Simulation summary

Zr5Te4 (space group I4/m) / r²SCAN / unit-cell volume 457.8 Å³ / number of formula units Z 2
half-Heusler CoTaSb / r²SCAN / cell volume V 208.2 Å³ / number of formula units Z 4
MgPb4Te3Se2 (space group I4mm) / HSE / unit cell volume 628.8 Å³ / number of formula units Z 2
Zn3MgSe3Te (space group Imm2) / GGA-PBEsol / volume of the conventional unit cell 791.8 Å³ / number of formula units Z 4 / volume per atom 24.74 Å³
GaAl6As5Bi2 (space group R3m) / GGA-PBEsol / unit cell volume (hexagonal axes) 1059 Å³ / number of formula units Z 3
NiK2P2O6 (space group R-3m) / r²SCAN+U / unit-cell volume (hexagonal axes) 425.7 Å³ / number of atoms in the cell 33
V2MgO4 (space group I41/a) / r²SCAN+U / cell volume (Z = 4) 299.3 Å³
CuScS2 (space group P3m1) / SevenNet-l3i5 (machine-learned potential) / unit cell volume 73.26 Å³ / number of atoms in the cell 4
lithium beryllium silicate (space group I-4) / r²SCAN / unit cell volume (16 atoms) 140.6 Å³
Co3Ga (space group Pm-3m) / SevenNet-l3i5 (machine-learned potential) / unit cell volume (4 atoms) 46.42 Å³
VNpB4 (space group Pbam) / r²SCAN / unit cell volume 244.3 Å³ / number of atoms in the cell 24
In2Y2S (space group R-3m) / HISS / unit cell volume (hexagonal axes) 395.6 Å³ / number of atoms in the cell 15 / volume per atom 26.37 Å³